Sr2CeO4 (Pnma) by r2SCAN -> total magnetic moment 0.00 μB per formula unit
Li2Zn3O4 (Cmcm) by r2SCAN -> magnetic moment per formula unit 0.00 μB